Calculated properties

Formula; Space group; Theory; Result
Zr4CoN2; Cmcm; r²SCAN, harmonic; "top of the phonon spectrum by r2SCAN 493 cm⁻¹; lowest phonon among the waves that double the cell (negative if imaginary) by r2SCAN 51 cm⁻¹; ratio of the lowest phonon gap's upper edge to its lower (1 if there is no gap) by r2SCAN 1.59; harmonic heat capacity per volume at 298 K by r2SCAN 2.377 MJ/(m³·K)"
BiInO3 (bismuth indate); Pna21; r²SCAN, harmonic; "top of the phonon spectrum by r2SCAN 595 cm⁻¹; lowest phonon among the waves that double the cell (negative if imaginary) by r2SCAN 45 cm⁻¹; ratio of the lowest phonon gap's upper edge to its lower (1 if there is no gap) by r2SCAN 1; root-mean-square displacement of In along one axis at 0 K by r2SCAN 0.0331 Å; mean frequency of In's vibrations by r2SCAN 171 cm⁻¹; mean force constant of In by r2SCAN 248 N/m"
Co3Be2B; Cmmm; r²SCAN, harmonic; "top of the phonon spectrum by r2SCAN 577 cm⁻¹; lowest phonon among the waves that double the cell (negative if imaginary) by r2SCAN 116 cm⁻¹; ratio of the lowest phonon gap's upper edge to its lower (1 if there is no gap) by r2SCAN 1.06; harmonic heat capacity per volume at 298 K by r2SCAN 3.907 MJ/(m³·K)"
Ag6GeO4(SO4); I41/amd; r²SCAN, harmonic; "top of the phonon spectrum by r2SCAN 1086 cm⁻¹; lowest phonon among the waves that double the cell (negative if imaginary) by r2SCAN 32 cm⁻¹; ratio of the lowest phonon gap's upper edge to its lower (1 if there is no gap) by r2SCAN 1.04; harmonic heat capacity per volume at 298 K by r2SCAN 2.334 MJ/(m³·K)"